Q: What does r²SCAN give for the (100) surface of CoNi3Si4 [No. 6] (Si-terminated, with CoNi beneath)?
A: The electron work function is 4.96 eV.

Q: What does r²SCAN give for the (0001) surface of LaRuInH2 [No. 194]?
A: The electron work function is 2.04 eV.

Q: What does r²SCAN give for the (103) surface of Y3As2Se [No. 71]?
A: The electron work function is 2.93 eV.

Task: estimate the r²SCAN result for the (110) surface of ordered TiGe0.25Si1.75 [No. 2] (terminated by Ge (out of TiGe), with Ti (out of TiGe) and Si beneath).
Answer: electron work function 4.53 eV

Q: What does r²SCAN give for the (100) surface of ordered Hf0.25Zr0.75N [No. 221] (Zr2N2-terminated, with HfZrN2 beneath)?
A: The electron work function is 2.00 eV.

Task: estimate the r²SCAN result for the (001) surface of La2YSi2 [P4/mbm] (ending in 2 La over YSi2).
Answer: electron work function 3.02 eV

Task: estimate the rVV10 result for a slab cut parallel to the (0001) plane of Co2Se3 (cobalt(III) selenide) (roughly 10 Å in thickness, outermost Co sites occupied by Fe) (remark: doubtful: the cells may differ in a second way, such as a distortion that only some of them made, so their differences needn't come from the stated change).
Answer: electron work function 5.21 eV

Task: estimate the r²SCAN result for the (12-32) surface of Na2ZnIn3 [No. 166].
Answer: electron work function 3.56 eV

Q: What does GGA-PBEsol give for a slab cut parallel to the (100) plane of TaSiP (approximately 8 Å thick, indexed in the unit cell of the ordered structure)?
A: The electron work function is 4.75 eV.

Task: estimate the r²SCAN result for the (0001) surface of Sc2ZrCo9 [No. 166].
Answer: electron work function 3.05 eV

Task: estimate the r²SCAN result for the (001) surface of Pd3Se4 [No. 12] (d_slab = 11.1 Å).
Answer: electron work function 5.43 eV

Task: estimate the r2SCAN+SOC result for the (110) surface of MoP [I41md] (5.6 Å film).
Answer: electron work function 4.44 eV

Task: estimate the r²SCAN result for the (011) surface of CuMnO3F [No. 74] (terminated by half a plane of F, with O beneath).
Answer: electron work function 7.17 eV

Task: estimate the r²SCAN result for the (001) surface of Sr7Os4O19 [No. 12] (Sr-terminated, with O beneath).
Answer: electron work function 2.49 eV

Task: estimate the r²SCAN result for the (111) surface of NiCu2Zn [No. 123] (without spin polarization).
Answer: electron work function 4.84 eV

Q: What does r²SCAN give for the (0001) surface of Fe6CoIrPt [No. 164]?
A: The electron work function is 3.84 eV.

Q: What does r²SCAN give for the (011) surface of Co2Sn [Cmcm]?
A: The electron work function is 4.45 eV.

Q: What does r²SCAN give for the (0001) surface of NiAs-type AlP [P63/mmc] (ending in half a plane of P over Al)?
A: The electron work function is 5.82 eV.

Q: What does r²SCAN give for the (001) surface of HfZr2Ir3 [No. 71]?
A: The electron work function is 4.00 eV.

Task: estimate the r²SCAN result for the (001) surface of Al3Si2 [No. 51].
Answer: electron work function 4.36 eV

Q: What does AM05 give for the (100) surface of CaAu2GaAl [I-4m2] (8.3 Å film)?
A: The electron work function is 3.61 eV.

Q: What does r²SCAN give for the (100) surface of LaRuIrB2 [No. 119] (d_slab = 3.9 Å)?
A: The electron work function is 4.60 eV.

Q: What does r²SCAN give for the (100) surface of BaLaRh4 [No. 216] (terminated by half a plane of La, with 2 Rh beneath)?
A: The electron work function is 2.77 eV.

Task: estimate the r²SCAN result for the (0001) surface of Ti3AlC2 (titanium aluminum carbide 312) [No. 194] (Al-terminated, with Ti beneath).
Answer: electron work function 4.33 eV

Q: What does r²SCAN give for the (111) surface of pyrite-type NiAs2 [Pa-3] (no spin)?
A: The electron work function is 4.85 eV.

Task: estimate the r²SCAN result for the (001) surface of LaPd2As2 [I4/mmm] (ending in half a plane of La over As).
Answer: electron work function 2.55 eV

Q: What does r²SCAN give for the (001) surface of Sc7GeS5 [Cmcm] (ending in half a plane of S over Sc, S and Sc)?
A: The electron work function is 3.53 eV.

Q: What does r2SCAN+rVV10 give for the (021) surface of NbSe5 [Cmcm] (ending in half a plane of Se over half a plane of Se and Se)?
A: The electron work function is 4.68 eV.

Q: What does r²SCAN give for the (113) surface of MnCoAl5 [P4/mmm]?
A: The electron work function is 4.43 eV.

Q: What does r²SCAN give for the (100) surface of SrHfIr2Al [No. 119] (d_slab = 4.2 Å)?
A: The electron work function is 3.26 eV.

Q: What does r²SCAN give for the (20-25) surface of LiGe [No. 166]?
A: The electron work function is 3.34 eV.

Q: What does r²SCAN give for the (201) surface of Y2Cu2In [No. 127]?
A: The electron work function is 3.46 eV.